Simulation summary

When trigonal Ca3Sc3Sn2TaO14 (P321, #150) is calculated with r2SCAN, the unit cell volume (Z = 1) is 323.2 Å³.
We ran r2SCAN on Aurivillius-phase SrBi2Nb2O9 (Cmc2_1, #36) and found that its conventional cell volume (Z = 4) is 777.8 Å³.
We ran HISS on orthorhombic GaNbO4 (Pnc2, #30) and found that its unit cell volume is 125.1 Å³ and its number of atoms in the cell is 12.
When trigonal Ru2Ir5Co5 (P3m1, #156) is calculated with PBEsol, the cell volume V (Z = 1) is 151.1 Å³.
We ran PET-OMat-S (machine-learned potential) on rhombohedral HgZn5S4Te2 (R3, #146) and found that its unit-cell volume (hexagonal axes, Z = 3) is 871.8 Å³.
We ran PBEsol on tetragonal Sn2ZrTiO6 (P4/mmm, #123) and found that its cell volume (10 atoms) is 130.4 Å³.
When Hf2ZrGa3Al6 (Fmmm) is calculated with PET-MAD-S 1.6 (machine-learned potential), the unit cell volume (48 atoms) is 826.5 Å³.
When orthorhombic Mg3Hf3Cu3ZnIn2 (Imm2, #44) is calculated with BEEF-vdW, the cell volume is 444.0 Å³, the number of atoms in the cell is 24 and the volume per atom is 18.50 Å³.
When LiAg2TlSe2 (P-3m1) is calculated with r2SCAN, the unit-cell volume is 137.7 Å³, the number of formula units Z is 1 and the volume per atom is 22.94 Å³.
When orthorhombic MnSn2 (Pnnm, #58) is calculated with HSE06 (remark: not the ground state; doubtful: it relaxed to a cell whose proportions differ from the given one's by over 8%), the cell volume V is 146.9 Å³ and the number of formula units Z is 2.
When tetragonal SrNbNO2 (P4mm, #99) is calculated with AM05, the unit cell volume is 68.59 Å³ and the number of atoms in the cell is 5.
We ran PBEsol on cubic Mn3Ge (Fm-3m, #225) (remark: doubtful) and found that its volume of the conventional unit cell is 182.2 Å³ and its number of atoms in the cell is 16.